First-principles data

| crystal | space group | theory | result |
|---|---|---|---|
| tetragonal ordered Hf$_{0.5}$Zr$_{2.5}$As$_{4}$ | No. 82 | GGA-PBEsol | cell volume 524.9 Å³; number of atoms in the cell 28; volume per atom 18.75 Å³ |
| orthorhombic VGe$_{2}$ | No. 70 | r²SCAN | volume of the conventional unit cell (Z = 8) 351.6 Å³ |
| orthorhombic TaTcO$_{4}$Cl$_{4}$ | No. 38 | vdW-DF3-opt2 | volume of the unit cell 411.0 Å³; number of atoms in the cell 20 |
| Rb2NaCdF6 | Fm-3m | HSE | unit-cell volume (40 atoms) 681.4 Å³ |
| wurtzite InP | - | PET-MAD-S 1.6 (machine-learned potential) | unit cell volume (Z = 2) 102.9 Å³ |
| hexagonal EuBeSiO$_{4}$ | No. 173 | r²SCAN | volume of the unit cell 167.6 Å³; number of formula units Z 2; volume per atom 11.97 Å³ |
| cubic LuCu$_{2}$ | No. 227 | SevenNet-l3i5 (machine-learned potential) | unit cell volume (24 atoms) 394.5 Å³ |
| InMo3S3 | P63/m | r²SCAN | volume of the conventional unit cell 291.3 Å³; number of atoms in the cell 14 |
| La2ScP3 | P-3m1 | r²SCAN | unit cell volume 148.3 Å³; number of atoms in the cell 6 |
| AgAu5In4Sb4 | P-1 | PET-MAD-S 1.6 (machine-learned potential) | cell volume 338.8 Å³; number of formula units Z 1; volume per atom 24.20 Å³ |
| Hf6NiBi2 | P-62m | HISS | unit cell volume (Z = 1) 191.0 Å³ |
| monoclinic HfSeS$_{2}$ | No. 11 | r²SCAN+rVV10 | conventional cell volume (8 atoms) 174.4 Å³; volume per atom 21.80 Å³ |